When Sr2PtCl8 (C2/m) is calculated with r2SCAN+rVV10, the electron mass (along c) is 0.50 m_e and the electron mass (along b) is 0.59 m_e.
When orthorhombic MoCrB (Pmma, #51) is calculated with r2SCAN, the states at the Fermi level per eV per atom of its element (Mo 4d) is 0.35, the states at the Fermi level per eV per atom of its element (Cr 3d) is 0.86 and the states at the Fermi level per eV per atom of its element (B 2p) is 0.069.
When Mg3AgIn (Pm-3m) is calculated with r2SCAN, the colour CIELAB (L*) is 91, the colour CIELAB (a*) is 0.00, the colour CIELAB (b*) is -2 and the colour CIELAB (C*) is 2.
We ran r2SCAN on tetragonal CaRhBN (P4/nmm, #129) and found that its electrons per atom (filled shells, Rh 4d) is 8.3, its band centre from the Fermi level (filled shells, Rh 4d) is -2.42 eV, its electrons per atom (filled shells, B 2p) is 2.1, its band centre from the Fermi level (filled shells, B 2p) is -4.33 eV, its electrons per atom (filled shells, N 2p) is 4.4 and its band centre from the Fermi level (filled shells, N 2p) is -3.11 eV.
When orthorhombic W₂B₃ (Cmcm, #63) is calculated with WC, the density of states within about 0.4 eV of the Fermi level is 0.389 states/eV per atom.
We ran r2SCAN+rVV10 on monoclinic La₆SnTe₅ (C2/m, #12) (remark: metallic, and in good metals electrons carry most of the heat) and found that its bulk over shear modulus is 1.99, its longitudinal sound speed is 3.87 km/s, its transverse sound speed is 2.13 km/s, its mean sound speed is 2.37 km/s, its Debye temperature is 217 K and its minimum lattice thermal conductivity is 0.43 W/(m K).
When triclinic C₁₃H₁₃NO₄ (P1̄, #2) is calculated with HSE06, the calculated band gap is 3.3 eV.
When cubic HfTi₂W (F4̄3m, #216) is calculated with r2SCAN, the bulk modulus is 143 GPa.
When tetragonal Ag₂MnSiS₄ (I4̄2m, #121) is calculated with r2SCAN, the field gradient Vzz (Si) is 0.21 ×10²¹ V/m², the field gradient's asymmetry (Si) is 0.06, the field gradient Vzz (S) is 10.5 ×10²¹ V/m², the field gradient's asymmetry (S) is 0.31, the quadrupole coupling size (S) is 17.6 MHz and the highest NQR line (S) is 8.95 MHz.
We ran r2SCAN + SOC on holes in C5H12CuIN2S (P-1) (remark: The holes are so heavy that they may hop rather than move in bands, which the calculation assumes) and found that its highest power factor over relaxation time (300 K) is 7.2 ×10¹⁰ W/(m K² s), its highest power factor over relaxation time (600 K) is 13 ×10¹⁰ W/(m K² s) and its highest power factor over relaxation time (900 K) is 14 ×10¹⁰ W/(m K² s).
When the Pm_Li defect in beta-Li₃PO₄ (site 2a at 0 0.16 0) is calculated with r2SCAN with HSE06 band edges (remark: further charges may be stable), the zero phonon line (hole capture at charge 0) is 4.92 eV, the relaxation energy (hole capture at charge 0) is 2.48 eV, the mean phonon energy (hole capture at charge 0) is 51 meV, the classical barrier to nonradiative capture (hole capture at charge 0) is 0.60 eV, the emission peak if radiative (hole capture at charge 0) is 2.45 eV and the emission width at 300 K (hole capture at charge 0) is 0.96 eV.
We ran HSE06 on cubic ZrMn₄In (F4̄3m, #216) (spins parallel) and found that its density of states within about 0.2 eV of the Fermi level is 0.339 states/eV per atom, its spin polarisation near the Fermi level is 37.54 % and its largest spin moment on one atom is 3.480 μB.
When cubic CrMnIrGa (F4̄3m, #216) is calculated with r2SCAN + SOC, the orbital moments (spins along a, Cr) is 0.015 μB, the orbital moments (spins along a, Mn) is 0.032 μB and the orbital moments (spins along a, Ir) is -0.006 μB.
We ran r2SCAN on tetragonal NpSbTe (P4/nmm, #129) and found that its net moment is 1.3 μB per atom.
We ran r2SCAN+rVV10 on the V_S⁰ defect in tetragonal Sc₄PS₄ (I4/m, #87) (36-atom cell) and found that its density of states within about 0.4 eV of the Fermi level is 0.328 states/eV per atom.
We ran r2SCAN and r2SCAN+rVV10 on rhombohedral Ba₃Bi₂Te₂S₄ (R3̄m, #166) and found that its electronic permittivity is 8.63, its ionic permittivity is 24.4, its refractive index is 2.94, its birefringence is 0.602, its reflectance below the gap is 0.242 and its electronic polarisability is 60.9 Å³ per formula unit.
We ran HSE06 on the (Hf_In–Si_In) defect complex in c-In₂O₃ (remark: shallow levels aren't counted) and found that its only stable charge is 2 e.
We ran HSE06 on Ca2CrF6 (P21/c) and found that its calculated least direct gap is 3.98 eV.
When the monoclinic Ba₂LaBiO₆ (111̄) surface (C2/m, #12) (terminated by O over 2 Ba, from the bulk band edges) is calculated with HSE06, the surface electron affinity is 1.4 eV.
We ran PBEsol on tetragonal GePdNi₂Si₂ (P4mm, #99) and found that its resistivity times mean free path, ρλ (in the basal plane) is 9.376 10⁻¹⁶ Ω m², its resistivity times mean free path, ρλ (along c) is 12.95 10⁻¹⁶ Ω m², its Poisson's ratio (Hill average) is 0.398, its longitudinal speed of sound in a polycrystal is 5.253 km/s, its transverse speed of sound in a polycrystal is 2.164 km/s and its elastic Debye temperature is 308.2 K.
We ran r2SCAN+rVV10 shifted to the HSE06 gap on orthorhombic TlLuMnSe₃ (Cmcm, #63) and found that its calculated onset above band gap is 0.22 eV, its onset of direct absorption at 10 per μm is 3.00 eV, its direct absorption at 589 nm is 0.00 per μm and its efficiency of an ideal solar cell 0.5 μm thick by direct absorption is 9.0 %.
We ran r2SCAN on a neutral Ti vacancy in BaSrTi2O6 (P4/mmm) (Ti-rich) and found that its unrelaxed formation energy is 17.53 eV and its change of net moment is 2 μB.
We ran HSEsol on hexagonal Bi₂Ge₃O₉ (P6₃/m, #176) and found that its isotropic shear modulus is 35.7 GPa, its isotropic Young's modulus is 85.9 GPa, its isotropic Poisson's ratio is 0.205, its elastic constant C11 is 111 GPa, its elastic constant C12 is 14.7 GPa and its elastic constant C13 is 28.2 GPa.
We ran r2SCAN+rVV10 on trigonal Cs₄Au₆S₅ (P31m, #157) (at 300 K) and found that its lattice thermal conductivity (a) is 0.54 W/(m K), its lattice thermal conductivity (b) is 0.54 W/(m K) and its lattice thermal conductivity (c) is 0.40 W/(m K).